{"formula": "Fe₆InGaB", "sg": "P6̄, hexagonal", "xc": "PET-OMat-S (machine-learned potential)", "mean atomic volume [Å³/atom]": 12.5}
{"formula": "Al3SiBC4", "sg": "R3m", "xc": "r2SCAN meta-GGA", "mean atomic volume [Å³/atom]": 11.1}
{"formula": "Li₃LaAs₂", "sg": "P3̄m1, trigonal", "xc": "DFT (PBEsol)", "mean atomic volume [Å³/atom]": 18.6}
{"formula": "BaAu3Zn2", "sg": "Cmcm", "xc": "r2SCAN meta-GGA", "mean atomic volume [Å³/atom]": 21.7}